Calculated properties

Ba3Si3ON5Cl (#9) | r2SCAN | electron DOS effective mass 0.64 m_e | effective density of states for electrons at T = 300 K 1.3e+19 per cm³ | spacing of the two lowest CBs 0.83 eV | effective mass of holes 1.0 m_e | density of states effective mass of holes 1.7 m_e | effective valence band density of states (300 K) 5.6e+19 per cm³
C16H9BCl4F2N2O (#2) | r2SCAN+rVV10 | F 2p orbital occupancy per atom 5.5 | centre of gravity of the occupied F 2p states with respect to the top of the valence band -5.04 eV
CdAl2O4 (cadmium aluminate) (#111) | PBEsol+D3 | calculated band gap 2.3 eV
K2PbRh2O6 (C2/m) | r2SCAN | electron band mass 0.89 m_e
YB5O9 (yttrium pentaborate) (#14) | r2SCAN | elastic constant C46 23.9 GPa
Al3Zr2Si2 (#12) | r2SCAN | K0 127 GPa
BaIn2 (Imma), (110) surface, ending in In over Ba | r2SCAN | WF 2.9 eV
AlInCu2O4 (#10) | DD-r2SCANH | calculated band gap 2.9 eV
Nb2Ac3N5S2 (#139) | r2SCAN | ab-plane hole mass 0.78 m_e
IrCuS2 (#12) | r2SCAN | principal component of the electric field gradient at the copper site 8.36 ×10²¹ V/m² | Cu-site field-gradient asymmetry parameter 0.50 | size of the Cu NMR quadrupolar coupling CQ 44.5 MHz | highest NQR transition frequency for Cu 23.1 MHz
NiBa2Te4O10Cl2 (#2) | r2SCAN+U and HSE06 | static relative permittivity 16
FeSc (#12) | r2SCAN | formation energy with respect to competing phases 33 meV/atom | total density of states (TDOS) at EF 0.56 per eV per atom
SnZnNbTi (#47) | r2SCAN | size of the Nb NMR quadrupolar coupling CQ 41.5 MHz | highest NQR transition frequency for Nb 6.47 MHz | principal component of the electric field gradient at the zinc site -6.75 ×10²¹ V/m² | Zn-site field-gradient asymmetry parameter 0.11 | size of the Zn NMR quadrupolar coupling CQ 19.9 MHz | highest NQR transition frequency for Zn 5.96 MHz
Pt2Rh2NiCo4 (#12) | r2SCAN | average partial charge on cobalt by Bader partitioning 0.37 e | average partial charge on nickel by Bader partitioning 0.21 e | average partial charge on rhodium by Bader partitioning -0.25 e | average partial charge on platinum by Bader partitioning -0.59 e
Ga2InTi6 (#12) | r2SCAN | largest atomic magnetic moment 1.22 μ_B | magnetisation μ0M 0.18 T | spin polarization ratio at the Fermi energy (absolute value) 13 % | min(E_non-FM) − EFM 43 meV per magnetic atom
ZrCuKSe3 (#63), nitrogen replacing selenium, site 8f at 0 0.38 0.55 | r2SCAN with HSE06 band edges | acceptor level (0/−) above Ev 0.00 eV | acceptor level (0/−) below Ec 1.01 eV
HgMg3S4 (#215) | r2SCAN | principal component of the electric field gradient at the magnesium site -0.36 ×10²¹ V/m² | Mg-site field-gradient asymmetry parameter 0.00 | size of the Mg NMR quadrupolar coupling CQ 1.74 MHz | highest NQR transition frequency for Mg 0.521 MHz | principal component of the electric field gradient at the mercury site 0.00 ×10²¹ V/m² | principal component of the electric field gradient at the sulfur site 5.79 ×10²¹ V/m²
1L molybdenum disulfide/tin(101) | r2SCAN+rVV10 with HSE06 band edges (remark: this method failed a lab check: a barrier's change between two contacts, against spectra) | φBn 0.343 eV | φBp 1.73 eV
AlVO4 (aluminum vanadate) (#30) | r2SCAN | K0 215 GPa
Magnéli phase V9O17, (0 1 -1) facet, top layer VO2, then O and V and, on the other side, top layer O, then VO2 | r2SCAN | mean surface excess energy per unit area 1.12 J/m2 | isotropic part of the mean tensile surface stress -1.1 N/m
lanthanum oxysulfide (01-11) (P-3m1)/sodium chloride (100) (Fm-3m) interface, lattice match 2 | r2SCAN+rVV10 | ideal work of separation 0.520 J/m2 | d_min (film–substrate) 2.33 Å | interface dipole 0.269 eV
Al2CoSe4 (#166) | r2SCAN+rVV10 | size of the Al NMR quadrupolar coupling CQ 8.15 MHz | highest NQR transition frequency for Al 2.45 MHz
Pnma TiSi(110) on C2/c Cu6Sn5(100) | r2SCAN+rVV10 | ideal work of separation 2.32 J/m2 | d_min (film–substrate) 2.32 Å | CPD -0.231 eV
NiSi2 (Fm-3m), +1.5% biaxial strain in the (110) plane | TPSS | density of states within about 0.2 eV of the Fermi energy 0.311 states/eV per atom | mean Fermi velocity ⟨vF⟩ 6.410 10⁵ m/s | elastic strain energy 3.997 meV/atom | average in-plane stress (tensile positive) 3.334 GPa